{"formula": "monoclinic Cu2SiS3", "sg": "Cc, No. 9", "xc": "PBEsol, with the gap widened to HSE06's", "electronic permittivity with the gap widened to HSE06's": 7.3, "static permittivity with the gap widened to HSE06's": 9.1}
{"formula": "AlGaIn2Te4", "sg": "P3m1, No. 156", "case": "carriers: holes", "xc": "PBEsol, with the gap widened to HSE06's", "electronic permittivity with the gap widened to HSE06's": 7.5, "static permittivity with the gap widened to HSE06's": 9.4}
{"formula": "BeHgTe2", "sg": "I-42d, No. 122", "xc": "PBEsol, with the gap widened to HSE06's", "electronic permittivity with the gap widened to HSE06's": 9.0, "static permittivity with the gap widened to HSE06's": 14.1}
{"formula": "AlCdHgAgS4", "sg": "I-4, No. 82", "case": "carriers: electrons", "xc": "PBEsol, with the gap widened to HSE06's", "electronic permittivity with the gap widened to HSE06's": 5.8, "static permittivity with the gap widened to HSE06's": 10.8}
{"formula": "GaN", "case": "carriers: holes", "xc": "PBEsol, with the gap widened to HSE06's", "electronic permittivity with the gap widened to HSE06's": 5.2, "static permittivity with the gap widened to HSE06's": 9.8}